{"compound": "GaBN2", "space_group": "P3m1, #156", "system": "-2% biaxial strain parallel to (0001)", "method": "DFT-LDA", "directional harmonic mean hole mass ⟨1/mh*⟩⁻¹ [m_0]": 0.733, "energy relative to the unstrained structure [meV/atom]": 12.47, "mean in-plane normal stress in the tension-positive convention [GPa]": -12.30}
{"compound": "Cs2PbTe2", "space_group": "Ibam", "system": "+2.4% biaxial strain in the (001) plane", "method": "r2SCAN meta-GGA", "remark": "doubtful", "directional harmonic mean hole mass ⟨1/mh*⟩⁻¹ [m_0]": 7.650}
{"compound": "CsBeAs", "space_group": "P4/nmm", "method": "r2SCAN+rVV10", "directional harmonic mean hole mass ⟨1/mh*⟩⁻¹ [m_0]": 0.312, "energy difference ΔE with respect to the C2/m phase [meV/atom]": 145.4}
{"compound": "K2AgRhCl6", "space_group": "Fm-3m, #225", "method": "DFT (PBEsol)", "directional harmonic mean hole mass ⟨1/mh*⟩⁻¹ [m_0]": 2.278}
{"compound": "SnGe7Si4", "space_group": "P1, #1", "method": "HSE06 hybrid DFT", "directional harmonic mean hole mass ⟨1/mh*⟩⁻¹ [m_0]": 0.129, "excess enthalpy over a mechanical mixture of Imma Ge2Si and Imma Sn2Si [meV/atom]": 11.94}
{"compound": "Al2In2P2AsSb", "space_group": "P1, #1", "method": "SOGGA", "directional harmonic mean hole mass ⟨1/mh*⟩⁻¹ [m_0]": 0.159, "excess enthalpy over a mechanical mixture of I-4 In4P2AsSb and I-4 Al4P2AsSb [meV/atom]": -1.569}
{"compound": "W3S4TeSe", "space_group": "Imm2, #44", "method": "rev-vdW-DF2", "remark": "doubtful: the gap is so narrow that the bands may be inverted", "directional harmonic mean hole mass ⟨1/mh*⟩⁻¹ [m_0]": 0.965}
{"compound": "NaHSe (sodium hydroselenide)", "space_group": "R-3m, #166", "method": "mTASK", "remark": "doubtful", "directional harmonic mean hole mass ⟨1/mh*⟩⁻¹ [m_0]": 1.045}